Computed values

Task: estimate the r2SCAN+SOC result for Mo2BGe in P63/mmc.
Answer: mean atomic volume 13.5 Å3/atom